First-principles data

Crystal  Space group  Theory  net magnetic moment μ [μB/atom]
NaLiBrCl  R3m  DFT-r2SCAN  0.0
L12 YPd₃  -  r²SCAN0  0.0